We ran DFT-HSE06 on Zn2Cr2O7 [C2/c] and found that its max abs(m) in Cr atomic spheres is 0.79 μ_B.
When HfZrPt2S6Se2 [Cm] is calculated with BEEF-vdW, the harmonic average of the effective mass of holes over crystal directions is 2.153 m_e and the ΔH_mix relative to ZrPtS3Se (P3m1) and HfPtS3Se (P3m1) is 0.221 meV per atom.
When the V2MoO8(010)/Ge(110) heterojunction is calculated with r2SCAN+rVV10 with HSE06 band edges, the Ev(V2MoO8) - Ev(Ge) is -1.64 eV and the Ec(V2MoO8) - Ec(Ge) is -0.359 eV.
We ran DFT-HSE06 on SiPN3 [P2_1] and found that its V/N is 11 Å3/atom.